La2FeIn8 (P4/mmm) / r2SCAN meta-GGA / E above hull 30 meV atom⁻¹ / E_coh 3.29 eV atom⁻¹ / DOS at the Fermi level 0.34 per eV per atom / band-structure Sommerfeld coefficient γ_band 8.8 mJ/(mol K²) / D_calc 7.45 g/cm³
BaAgIn2Ga (I4mm) / r2SCAN meta-GGA / E above hull 0.0 meV atom⁻¹ / E_coh 2.98 eV atom⁻¹ / DOS at the Fermi level 0.37 per eV per atom / band-structure Sommerfeld coefficient γ_band 4.30 mJ/(mol K²) / D_calc 6.92 g/cm³
MgIr2Al2 (P4/mbm) / r2SCAN meta-GGA / E above hull 50 meV atom⁻¹ / E_coh 5.43 eV atom⁻¹ / DOS at the Fermi level 0.24 per eV per atom / band-structure Sommerfeld coefficient γ_band 2.85 mJ/(mol K²) / D_calc 10.17 g/cm³ / formation energy with SOC -0.770 eV atom⁻¹
HfCu2Zn2 (Pmmn) / r2SCAN meta-GGA / E above hull 77 meV atom⁻¹ / E_coh 3.56 eV atom⁻¹ / DOS at the Fermi level 0.40 per eV per atom / band-structure Sommerfeld coefficient γ_band 4.70 mJ/(mol K²) / D_calc 9.95 g/cm³ / formation energy with SOC -0.137 eV atom⁻¹
Ta2VN3 (Amm2) / PBEsol+DMFT / Sommerfeld coefficient 0.936 mJ/(mol K²)
Sr9Ni7O21 (R-3c) / r2SCAN+U / constant-volume heat capacity at 50 K 130 J/(mol K) / constant-volume heat capacity at 100 K 329 J/(mol K) / constant-volume heat capacity at 200 K 592 J/(mol K) / constant-volume heat capacity at 298 K 729 J/(mol K) / constant-volume heat capacity at 600 K 866 J/(mol K) / constant-volume heat capacity at 1000 K 899 J/(mol K)
Zr2NbVC2N2 (Pmm2), SL with (m, n) = (1, 1) / PBEsol+DMFT / Sommerfeld coefficient 5.800 mJ/(mol K²)
Sc5SbTe5 (C2/m) / r2SCAN+rVV10 / E above hull 25 meV atom⁻¹ / E_coh 4.68 eV atom⁻¹ / DOS at the Fermi level 0.41 per eV per atom / band-structure Sommerfeld coefficient γ_band 10.6 mJ/(mol K²) / D_calc 5.50 g/cm³ / formation energy with SOC -1.361 eV atom⁻¹
MnIr8 (I4/mmm) / PBEsol+DMFT / Sommerfeld coefficient 33.597 mJ/(mol K²)
ZrPtIn (P-62m) / r2SCAN meta-GGA / E above hull 11 meV atom⁻¹ / E_coh 5.51 eV atom⁻¹ / DOS at the Fermi level 0.24 per eV per atom / band-structure Sommerfeld coefficient γ_band 1.74 mJ/(mol K²) / D_calc 11.35 g/cm³ / formation energy with SOC -0.915 eV atom⁻¹
MoMn2Pt (C2/m) / PBEsol+DMFT / Sommerfeld coefficient 29.832 mJ/(mol K²)
Ca2Zn4Ga3Si (P-4m2) / r2SCAN meta-GGA / E above hull 47 meV atom⁻¹ / E_coh 2.68 eV atom⁻¹ / DOS at the Fermi level 0.33 per eV per atom / band-structure Sommerfeld coefficient γ_band 7.7 mJ/(mol K²) / D_calc 5.19 g/cm³
VPd6Au5 (Cmmm) / r2SCAN meta-GGA / E above hull 0.0 meV atom⁻¹ / E_coh 4.04 eV atom⁻¹ / DOS at the Fermi level 0.46 per eV per atom / band-structure Sommerfeld coefficient γ_band 13.1 mJ/(mol K²) / D_calc 14.58 g/cm³ / formation energy with SOC -0.182 eV atom⁻¹
LiCu2Si (Fm-3m), at p = 20 GPa / PET-OMAD-S (machine-learned potential) / lowest ω_opt(Γ) (< 0 if imaginary) 187.5 cm^-1 / orientation-averaged linear thermal expansion coefficient αL(300 K) 10.60 ×10⁻⁶ K⁻¹ / Grüneisen γ(300 K) 1.861 / constant-pressure heat capacity at 300 K 83.16 J/(mol K) / entropy at 298.15 K 88.84 J/(mol K)
Zr2TiC3 (Immm) / PBEsol+DMFT / Sommerfeld coefficient 2.082 mJ/(mol K²)
CaPdP2O7 (Imma) / r2SCAN meta-GGA / phonon entropy Sph(50 K) 13 J/(mol K) / phonon entropy Sph(100 K) 47 J/(mol K) / phonon entropy Sph(200 K) 121 J/(mol K) / phonon entropy Sph(298 K) 185 J/(mol K) / phonon entropy Sph(600 K) 332 J/(mol K) / phonon entropy Sph(1000 K) 460 J/(mol K)
La2TiZnBi2O2 (P-4m2) / PBEsol+DMFT / Sommerfeld coefficient 16.840 mJ/(mol K²)
Sr2RhGa6 (P-3m1), (10-10) surface, 5.2 Å film / PBEsol+DMFT / Sommerfeld coefficient 11.403 mJ/(mol K²)
NiPt3Ge (Pnma) / r2SCAN meta-GGA / E above hull 63 meV atom⁻¹ / E_coh 5.36 eV atom⁻¹ / DOS at the Fermi level 0.57 per eV per atom / band-structure Sommerfeld coefficient γ_band 6.70 mJ/(mol K²) / D_calc 16.45 g/cm³ / formation energy with SOC -0.220 eV atom⁻¹
W2IrRh (Cmmm) / DFT (PBEsol) / lowest ω_opt(Γ) (< 0 if imaginary) 82.87 cm^-1 / orientation-averaged linear thermal expansion coefficient αL(300 K) 6.037 ×10⁻⁶ K⁻¹ / Grüneisen γ(300 K) 2.285 / constant-pressure heat capacity at 300 K 97.72 J/(mol K) / entropy at 298.15 K 137.16 J/(mol K)
NbB4 (C2/m) / PBEsol+DMFT / Sommerfeld coefficient 3.750 mJ/(mol K²)
zincblende magnesium selenide (MgSe) / r2SCAN meta-GGA / orientation-averaged linear thermal expansion coefficient αL(300 K) 5.786 ×10⁻⁶ K⁻¹ / Grüneisen γ(300 K) 0.604 / constant-pressure heat capacity at 300 K 45.96 J/(mol K) / entropy at 298.15 K 63.88 J/(mol K) [expt.: MgSe (phase not stated): standard entropy = 62.8 J/(mol K) (298 K); MgSe (rock salt, Fm-3m): heat capacity = 47.98 J/(mol K) (298 K)]
CuSn with 3/10 of the Cu sublattice occupied by Au / r2SCAN meta-GGA / reaction volume change ΔV/V0 (elements → compound) -2.65 % / ΔHf -0.1008 eV/atom / formation energy relative to competing phases -0.0030 eV/atom
CdZnS2 (I-42d) / r2SCAN meta-GGA / phonon entropy Sph(50 K) 18.4 J/(mol K) / phonon entropy Sph(100 K) 47.2 J/(mol K) / phonon entropy Sph(200 K) 96.0 J/(mol K) / phonon entropy Sph(298 K) 130.8 J/(mol K) / phonon entropy Sph(600 K) 197.6 J/(mol K) / phonon entropy Sph(1000 K) 247.6 J/(mol K)
Sr5Pd2Au2 (Cmce) / r2SCAN meta-GGA / E above hull 20 meV atom⁻¹ / E_coh 3.32 eV atom⁻¹ / DOS at the Fermi level 0.48 per eV per atom / band-structure Sommerfeld coefficient γ_band 10.17 mJ/(mol K²) / D_calc 6.38 g/cm³ / formation energy with SOC -0.644 eV atom⁻¹
Cu2InGaS4 (I-4) / r2SCAN meta-GGA / constant-volume heat capacity at 50 K 55.2 J/(mol K) / constant-volume heat capacity at 100 K 108.0 J/(mol K) / constant-volume heat capacity at 200 K 162.4 J/(mol K) / constant-volume heat capacity at 298 K 180.8 J/(mol K) / constant-volume heat capacity at 600 K 194.4 J/(mol K) / constant-volume heat capacity at 1000 K 197.6 J/(mol K)
HfTa4WN6 (P3) / a learned potential, harmonic, on a structure that the potential relaxed and DFT didn't / edge ratio ν_high/ν_low of the lowest-lying vibrational band gap predicted by an ML potential (1 for a gapless spectrum) 2.13 / MLIP zero-point energy E_ZPE 73.5 meV atom⁻¹ / vibrational entropy at 298 K from a machine-learning potential 221 J/(mol K)
Y3In4 (R-3) / r2SCAN meta-GGA / E above hull 37 meV atom⁻¹ / E_coh 3.72 eV atom⁻¹ / DOS at the Fermi level 0.67 per eV per atom / band-structure Sommerfeld coefficient γ_band 10.99 mJ/(mol K²) / D_calc 6.58 g/cm³
Pt3AuZn6 (P21/m) / r2SCAN meta-GGA / E above hull 48 meV atom⁻¹ / E_coh 3.37 eV atom⁻¹ / DOS at the Fermi level 0.27 per eV per atom / band-structure Sommerfeld coefficient γ_band 6.4 mJ/(mol K²) / D_calc 13.47 g/cm³ / formation energy with SOC -0.417 eV atom⁻¹
Sr5LaIn6 (Cmmm) / r2SCAN meta-GGA / E above hull 26 meV atom⁻¹ / E_coh 2.83 eV atom⁻¹ / DOS at the Fermi level 0.54 per eV per atom / band-structure Sommerfeld coefficient γ_band 15.2 mJ/(mol K²) / D_calc 5.31 g/cm³
Sr2PtCoSi2 (P-4m2), -0.8% (001) biaxial strain / PBEsol+DMFT / Sommerfeld coefficient 7.968 mJ/(mol K²)
Sr2Hf3S8 (C2/m) / r2SCAN+rVV10 / phonon entropy Sph(50 K) 51 J/(mol K) / phonon entropy Sph(100 K) 143 J/(mol K) / phonon entropy Sph(200 K) 303 J/(mol K) / phonon entropy Sph(298 K) 416 J/(mol K) / phonon entropy Sph(600 K) 632 J/(mol K) / phonon entropy Sph(1000 K) 796 J/(mol K)